DFT results

Task: estimate the rVV10 result for PtTe (R-3m).
Answer: lowest optical phonon at the zone centre (negative if imaginary) 80.07 cm⁻¹

Q: What does HSE06+D3 give for Au2N2C2SO (Pm) (+1% biaxial strain in the (001) plane)?
A: The lowest optical phonon at the zone centre (negative if imaginary) is 38.95 cm⁻¹.

Task: estimate the PBEsol result for the niobium hafnium tantalum carbide NbHfTaC₃ (Imm2).
Answer: lowest optical phonon at the zone centre (negative if imaginary) 141.4 cm⁻¹, electron-phonon coupling constant λ 0.582 and electrons' mean free path at 300 K 5.793 nm

Task: estimate the PBEsol result for the cadmium oxide CdO (Fm3̄m) (-0.75% isotropic strain within the (110) plane).
Answer: lowest optical phonon at the zone centre (negative if imaginary) 248.2 cm⁻¹